Computed values

crystal  space group  theory  result
YAP (YAlO3)  -  vdW-DF2  unit cell volume (Z = 4) 217.4 Å³
Nb4Ni2C  Fd-3m  r²SCAN  unit cell volume (Z = 16) 1585 Å³
Cu2CdSnBi2  P-4m2  MS-PBEl  unit cell volume 139.2 Å³; number of atoms in the cell 6; volume per atom 23.19 Å³
LaAgPt2Tl2  Cccm  PET-OMAD-S (machine-learned potential)  unit cell volume (24 atoms) 516.5 Å³; volume per atom 21.52 Å³
CaZn2P2  P-3m1, #164  optB88-vdW  unit cell volume (5 atoms) 97.56 Å³
RbK3(TeO3)2  P3  r²SCAN+rVV10  unit cell volume 241.1 Å³; number of atoms in the cell 12
LuAsO3  R3m, #160  r²SCAN+D3(BJ)  unit cell volume (hexagonal axes, Z = 3) 243.9 Å³; volume per atom 16.26 Å³
Ca3ZnGa3Ge2  P-62m, #189  r²SCAN  unit cell volume (Z = 1) 186.8 Å³
Ti4SiCN  Cmc2_1, #36  PBEsol  unit cell volume (Z = 4) 339.4 Å³
spinel MgSc2S4  -  r²SCAN  unit cell volume 1212 Å³; number of atoms in the cell 56; volume per atom 21.65 Å³
AlSiP  P3m1, #156  PBEsol+D3(BJ)  unit cell volume 120.2 Å³; number of formula units Z 2
SnSiO4  I4_1/amd, #141  rigid-ion Morse (force field)  unit cell volume 257.9 Å³; number of formula units Z 4
TiCuPd  P6/mmm, #191  r²SCAN  unit cell volume (12 atoms) 173.2 Å³; volume per atom 14.43 Å³
Zr5InBi3  P6_3/mcm, #193  r²SCAN  unit cell volume (Z = 2) 416.3 Å³
C7H2N2S2F3  P-1, #2  HSE06+D3  unit cell volume (64 atoms) 821.8 Å³; volume per atom 12.84 Å³
Hg2Zn2STe2Se  Pm  PET-OMAD-S (machine-learned potential)  unit cell volume 218.7 Å³; number of formula units Z 1
Mg13Sb9  R-3m  r²SCAN+rVV10  unit cell volume (hexagonal axes) 4335 Å³; number of formula units Z 6; volume per atom 32.84 Å³
SrRuTeO6  P312, #149  PBEsol  unit cell volume 126.7 Å³; number of formula units Z 1; volume per atom 14.08 Å³
CsAlTe2  I4/mcm, #140  LDA  unit cell volume (16 atoms) 549.1 Å³
Au3TaSe2Te2  Cmm2, #35  PET-OMat-S (machine-learned potential)  unit cell volume 494.7 Å³; number of formula units Z 2
Au2Cu3  I4/mmm  SevenNet-0 (machine-learned potential)  unit cell volume (10 atoms) 144.5 Å³; volume per atom 14.45 Å³
Ti6Sn2N  P-3m1  r²SCAN  unit cell volume 145.4 Å³; number of formula units Z 1
TaNb2P3  I4/mmm, #139  PBE  unit cell volume (Z = 2) 195.5 Å³
Zr2HfIn3  P4/mmm, #123  r²SCAN+SOC  unit cell volume (6 atoms) 130.2 Å³; volume per atom 21.70 Å³
CsCo2SbBr8  R-3, #148  r²SCAN+U+rVV10  unit cell volume (hexagonal axes) 1144 Å³; number of formula units Z 3
Tl3Ca2CeSe6  C2/m, #12  r²SCAN+rVV10  unit cell volume 685.0 Å³; number of formula units Z 2
Sc2WAl3  R-3m, #166  r²SCAN  unit cell volume (hexagonal axes, Z = 3) 324.7 Å³
HfRuTe  F-43m, #216  r²SCAN  unit cell volume (Z = 4) 245.5 Å³
LiGa3As2Te2  P-4m2  SCAN+rVV10  unit cell volume (8 atoms) 205.2 Å³; volume per atom 25.65 Å³
LiCu5Br12  C2/m, #12  r²SCAN+rVV10  unit cell volume 900.7 Å³; number of formula units Z 2
MgYSn2  P4/mmm, #123  r²SCAN-L  unit cell volume (Z = 1) 98.17 Å³
Hf2N2ICl  P2_1/m, #11  r²SCAN+D4  unit cell volume 269.9 Å³; number of formula units Z 2